When the N 1s level in monoclinic In3GaN4 (space group Cm, no. 8) is calculated with HSE, the E_B referred to the valence-band maximum (VBM) is 394.51 eV.